Simulation summary

compound; space group; functional; result
TbCr2Si2; I4/mmm, tetragonal; r²SCAN; "C11 159 GPa; C12 77.4 GPa; C13 57.1 GPa; C33 220 GPa; C44 90.4 GPa; C66 75.1 GPa"
BeCdSn2As4; I-4, tetragonal; r2SCAN+rVV10 and r2SCAN; C16 -0.2 GPa